Calculations on orthorhombic CaZn$_5$Al$_2$ (#71) with DFT (r2SCAN) yield a density of states at the Fermi level of 0.25 per eV per atom.
Calculations on the $\mathrm{P_{S}}$ defect in 1T-PtS$_2$ (#164) (defect formation energy minimized over growth conditions) with r2SCAN+rVV10 with HSE06 band edges yield a formation energy with the Fermi level at midgap of 1.20 eV.
With r2SCAN+U, we obtain for rhombohedral NiSiO$_3$ (#148) (temperature: 300) a relative weight of four-phonon processes in the scattering of heat-conducting phonons at 300 K (r2SCAN+U Boltzmann transport) of 3.0 % and a MFP above which phonons contribute half of κ$_L$ at 300 K from the Boltzmann transport equation with r²SCAN+U of 72.1 nm.
Calculations on RbLaTiO4 (P4/nmm) with DFT (r2SCAN) yield a conduction-band effective mass of 0.91 mₑ.